crystal & space group & method & d(log moment)/d(log volume) & hydrostatic bulk modulus [GPa] \\
\hline
Al4ZnFe7 & P-3m1 & r2SCAN & 0.89 & 133 \\